{"compound": "SrAlGeH", "space_group": "P3m1", "system": "temperature: 300, doping: 19", "method": "scattering in proportion to the density of states in r²SCAN", "Seebeck coefficient with 10¹⁹ electrons per cm³ at 300 K, with scattering in proportion to the density of states [μV/K]": -318, "Seebeck coefficient with 10¹⁹ holes per cm³ at 300 K, with scattering in proportion to the density of states [μV/K]": 226}